Compound; Space group; Case; Method; Result
Lu₂ScAlO₆; P2₁/c; -; r2SCAN; net magnetic moment μ 0.00 μ_B/atom
ZrCuSi; Pnma; point defect v_Si×, Si-rich; r2SCAN; defect formation enthalpy ΔHf 3.44 eV
SmB₂C₂; P4/mbm; -; r2SCAN; "superconducting critical temperature Tc at μ* = 0.10 without 4f magnetic moments 3.0 K; superconducting critical temperature Tc at μ* = 0.16 without 4f magnetic moments 0.71 K"
PtAgAuZn; P4mm; -; r2SCAN; "Vzz(Ag) -2.19 ×10²¹ V/m²; EFG asymmetry parameter η at the Ag site 0.00; Vzz(Zn) -1.18 ×10²¹ V/m²; EFG asymmetry parameter η at the Zn site 0.00; absolute value of eQV_zz/h at the zinc nucleus 3.49 MHz; max. NQR freq. (Zn) 1.05 MHz"
C₅H₅NICl (pyridine iodine monochloride); P-1; -; r²SCAN+rVV10; "effective mass mn* for electrons 5° away from the a axis 1.4 m_e; electron effective mass at 18° from the normal to the ab plane 3.0 m_e; conduction-band effective mass at 18° to the b direction 12 m_e"
MnCoB₃; Cmcm; (010) surface plane, Co termination above B; r2SCAN; WF 5.03 eV
KRh2In9; P6/mmm; -; r2SCAN; atomic volume 24.6 Å3/atom
Li₃Rh₂US₆; C2/m; -; r2SCAN; formation energy per atom -1.23 eV per atom
Mg2CdTe3; Cc; -; r2SCAN; "per-axis u_rms of Mg at T = 0 K 6.3 pm; per-axis u_rms of Mg at T = 300 K 14.1 pm; per-axis u_rms of Cd at T = 0 K 4.8 pm; per-axis u_rms of Cd at T = 300 K 15.0 pm; per-axis u_rms of Te at T = 0 K 4.4 pm; per-axis u_rms of Te at T = 300 K 12.9 pm"
Mg₂ZnO₃; P-3m1; -; r2SCAN; net magnetic moment μ 0.00 μ_B/atom
Ca₂Ga₅Al₃; P-4m2; -; r2SCAN; "interband ε2 at 3 eV 26; interband ε2 at 5 eV 4.8"
LiAgAl₂Te₄; Pm; -; r²SCAN+rVV10; formation energy per atom -0.50 eV per atom